Computed values

Task: estimate the r2SCANh result for LiLu5Ti2O12 in P21/c.
Answer: formation energy -3.60 eV/atom